Calculations on monoclinic Ag2HgSiSe3S (Cm) with r²SCAN+rVV10 and r²SCAN yield a largest effective e31 of a substrate-clamped film of 1.06 C m⁻² and a max. energy harvesting FoM of 9.1 GPa.